DFT results

GePb2Sn (space group R-3m)
functional: TM
unit cell volume (hexagonal axes): 832.3 Å³
number of formula units Z: 6

Cl6K4Mg (space group R-3c)
functional: r2SCAN+rVV10
volume of the unit cell (hexagonal axes, 66 atoms): 1788 Å³

AlRu7 (space group Fm-3m)
functional: r2SCAN
volume of the conventional unit cell: 435.1 Å³
number of formula units Z: 4

Cl4Fe (space group Cmmm)
functional: rVV10
unit cell volume: 216.5 Å³
number of atoms in the cell: 10